formula	space group	case	experiment	method	remark	theoretical band gap [eV]
LaTaO$_{4}$	I4$_{1}$/a	at 10 GPa	-	optB88-vdW	-	4.54
FrRb2Au3Sb2	R-3m	-	-	r2SCAN+rVV10	-	1.22
Rb$_{2}$LaDySe$_{4}$	P2/m	-	-	DFT-HSE06	4f levels left out	2.80
Sr$_{2}$YSbO$_{6}$	C2/m	-	-	DD-RSH-CAM+SOC	-	7.41
Pb$_{2}$(VO)$_{3}$(SeO$_{3}$)$_{5}$	Pnma	after r2SCAN+U structural relaxation	Pb2(VO)3(SeO3)5 (orthorhombic): band gap 3.14 eV	HISS	-	4.97
triclinic RuP$_{4}$	-	-	band gap 0.64 eV (h, triclinic, powder, 400 to 550 K, thermal gap, twice the resistivity activation energy, resistivity vs temperature)	DFT-HSE06	-	1.92
MgB$_{2}$GeO$_{6}$	R-3	shear strain of +4.5% between the [1-100] and [0001] directions	-	DD-r2SCANH	-	8.40
Hf$_{2}$NbC$_{3}$	P-3m1	under uniaxial strain of +1.6% in the [0001] direction	-	DFT-HSE06	-	0.00
C$_{9}$H$_{14}$O$_{3}$	P-1	-	-	r2SCAN+rVV10	-	3.24
Zr$_{4}$SnC$_{2}$Te	P-6m2	-	-	DFT-r2SCAN	-	0.00
rhombohedral FrICl2	#166	-	-	r2SCAN+rVV10	-	2.48
BeCd$_{3}$Te$_{4}$	I-42m	-	-	DFT-r2SCAN	-	1.65
Mg$_{2}$GeO$_{4}$	I-42d	(001)-plane biaxial strain: +3%, cell clamped out of plane	Mg2GeO4 (spinel, Fd-3m): optical gap 5.1 eV (film, spectroscopic ellipsometry)	optB88-vdW	-	3.03
La$_{3}$Rh$_{2}$Ga$_{9}$	Immm	-	-	DFT-r2SCAN	-	0.00
Ni$_{3}$SnO$_{5}$	P-31m	-	-	r2SCAN+U+rVV10	-	1.21
Al$_{6}$NP$_{4}$As	P3m1	-	-	DFT (LDA)	-	0.22
CaGe$_{3}$S$_{4}$	Pm	(010) biaxial strain, ε = +1.2%	-	r2SCANh	-	1.17
Rb$_{2}$LiCaCl$_{5}$	Cmc2$_{1}$	-	-	DFT-HSE06	-	6.56
D03 Fe$_{3}$Si	-	treated as non-magnetic	Fe3Si (Fm-3m): band gap 0 eV (metallic, no gap)	DFT-HSE06	doubtful	1.57
MnNi4Au	P-1	-	-	PBEsol+DMFT	not the ground state	0.00
GaAlN2	R3m	+0.5% uniaxial strain along [11-20]	-	DFT-HSE06	-	3.98
Ca$_{2}$Pt$_{3}$Au	R-3m	-	-	vdW-DF-C09	-	0.00
ZrCu3	P63/mmc	(10-10) surface, 9.7 Å film	-	HISS	-	0.00
FrYO$_{2}$	P6$_{3}$/mmc	-	-	DFT-HSE06	-	3.98